DFT results

crystal	symmetry	method	remark	energy of mixing from Bi2Te3 and Sb2Te3 in the R3m structure [meV/atom]
BiSb$_3$Te$_6$	Cm, monoclinic	r2SCAN+rVV10	doubtful: it includes the strain energy of another functional's geometry	1.269